First-principles data

* orthorhombic YIr2AlB (space group Cmcm, No. 63): r²SCAN formation energy -0.9 eV/atom
* Ba4Pt2Ga3 (space group C2/m): r²SCAN formation energy -0.6 eV/atom